- hexagonal monocalcium aluminate: r2SCAN pressure coefficient of the highest-frequency mode 3.3 cm-1/GPa, mode Grüneisen parameter γ(ω_max) 0.30, minimum mode Grüneisen parameter for frequencies at or above 50 cm-1 -0.6, B_0 81 GPa
- YPt2In (P6_3/mmc): r2SCAN pressure coefficient of the highest-frequency mode 2.8 cm-1/GPa, mode Grüneisen parameter γ(ω_max) 2.14, minimum mode Grüneisen parameter for frequencies at or above 50 cm-1 1.3, B_0 133 GPa